Calculations on the ZnS (110) [F-43m]/SiC (110) [F-43m] interface with r2SCAN+rVV10 yield a work of separation per unit area of 1.63 J m⁻², a shortest interatomic distance across the interface of 1.87 Å and a potential step due to the interface dipole of -0.43 eV.
With r2SCAN+rVV10, we obtain for the Zr (0001) [P63/mmc]/Li2CeN2 (0001) [P-3m1] interface (remark: this method failed a lab check: work of separation) a work of separation per unit area of 1.35 J m⁻².
Calculations on the V3Sb (100) [Pm-3n]/W (100) [Im-3m] interface with r2SCAN+rVV10 yield a work of separation per unit area of 5.49 J m⁻², a shortest interatomic distance across the interface of 2.59 Å and a work function of V3Sb minus that of W of -0.796 eV.
With r2SCAN+rVV10, we obtain for the ZnS (110) [F-43m]/CaTiO3 (010) [Pnma] interface, coincidence cell 4 a work of separation per unit area of 0.779 J m⁻², a shortest interatomic distance across the interface of 2.06 Å and a potential step due to the interface dipole of 1.14 eV.
With r2SCAN+rVV10, we obtain for Pt (001) in contact with HfO2 (001) (tetragonal zirconia structure) (remark: this method failed a lab check: a work of adhesion's change between two substrates) an interface separation energy of 1.31 J m⁻², an effective work of adhesion min(W_sep, 2γ_metal) of 1.31 J m⁻² and a contact angle θ of 118 deg.
With r2SCAN+rVV10, we obtain for R3m NiS(02-21) on F-43m InSb(110) (remark: this method failed a lab check: work of separation) a work of separation per unit area of 0.71 J m⁻².
With r2SCAN+rVV10, we obtain for the NaCl (100) [Fm-3m]/Bi2Al4O9 (010) [Pbam] interface, coincidence cell 3 a work of separation per unit area of 0.195 J m⁻², a shortest interatomic distance across the interface of 2.37 Å and a potential step due to the interface dipole of 1.02 eV.
With r2SCAN+rVV10, we obtain for TiN (001) in contact with MoSi2 (110) (molybdenum disilicide type) an interface separation energy of 2.11 J m⁻², an effective work of adhesion min(W_sep, 2γ_metal) of 2.11 J m⁻², a contact angle θ of 79 deg and a film–substrate separation of 1.90 Å.
Calculations on the NbB (001) [Cmcm]/MnSb (10-11) [P63/mmc] interface with r2SCAN+rVV10 yield a work of separation per unit area of 3.08 J m⁻², a shortest interatomic distance across the interface of 2.17 Å and a work function of NbB minus that of MnSb of -0.153 eV.
With r2SCAN+rVV10, we obtain for the GeTe (110) [Fm-3m]/CuGaSe2 (101) [I-42d] interface a work of separation per unit area of 0.538 J m⁻², a shortest interatomic distance across the interface of 2.37 Å and a potential step due to the interface dipole of 0.0145 eV.
With r2SCAN+rVV10, we obtain for Fm-3m PbF2(111) on R-3m Bi2Se3(0001) a work of separation per unit area of 0.355 J m⁻², a shortest interatomic distance across the interface of 3.36 Å and a potential step due to the interface dipole of 0.159 eV.
Calculations on the NaF (100) [Fm-3m]/MoTe2 (0001) [P63/mmc] interface with r2SCAN+rVV10 yield a work of separation per unit area of 0.260 J m⁻², a shortest interatomic distance across the interface of 3.31 Å and a potential step due to the interface dipole of -0.00431 eV.
Calculations on the MgCu2 (100) [Fd-3m]/LuS (100) [Fm-3m] interface with r2SCAN+rVV10 yield a work of separation per unit area of 1.68 J m⁻², a shortest interatomic distance across the interface of 2.46 Å and a work function of MgCu2 minus that of LuS of 1.91 eV.
Calculations on Pm-3m Ni3Ge(110) on F-43m ErNiSb(110) with r2SCAN+rVV10 (remark: this method failed a lab check: work of separation) yield a work of separation per unit area of 3.33 J m⁻².
Calculations on the PtSe2 (0001) [P-3m1]/AgScO2 (01-12) [R-3m] interface with r2SCAN+rVV10 (remark: this method failed a lab check: work of separation) yield a work of separation per unit area of 0.52 J m⁻².
With r2SCAN+rVV10, we obtain for Pnma PtSi(100) on Fm-3m Fe3Si(111) a work of separation per unit area of 4.56 J m⁻², a shortest interatomic distance across the interface of 2.28 Å and a work function of PtSi minus that of Fe3Si of 1.26 eV.